Q: What does PBEsol+DMFT give for Hf₂Ti₂BiSb [No. 107]?
A: The γ is 10.134 mJ/(mol K²).

Task: estimate the PBEsol+DMFT result for Ta₃ZrVN₅ [No. 156].
Answer: γ 6.17 mJ/(mol K²)

Q: What does PBEsol+DMFT give for B2 TiRu (-3% uniaxial strain along [111])?
A: The γ is 1.324 mJ/(mol K²).

Task: estimate the r²SCAN result for Y₅ZnSi₂ [No. 140].
Answer: E_hull 44 meV/atom, cohesive energy 4.51 eV per atom, electronic density of states at the Fermi level N(E_F) 0.70 per eV per atom, Sommerfeld constant without mass enhancement 13.28 mJ/(mol K²) and density ρ 4.69 g/cm^3